| Compound | Symmetry | System | Functional | Remark | Binding energy of the complex for C_{O}[6+] + V_{O}[2+] → (C_{O}–V_{O})[8+] (isolated defects minus complex) [eV] |
|---|---|---|---|---|---|
| monoclinic HfO2 | P21/c | C on O's site next to a vacancy of O | PBE0 | C_O–v_O(+8) may not be converged; the host may rearrange around C_O(+6); C_O(+6) may not be converged | -2.38 |